Simulation summary

r²SCAN+U predicts that cubic Yb2Fe2O7 (Fd-3m) has a magnetisation of 0.57 T and a spin polarisation at Fermi level of 100 %.
r2SCAN gives orthorhombic Fe5CoPt4 (Pmmm) a magnetisation of 1.65 T and a spin polarisation at Fermi level of -62 %.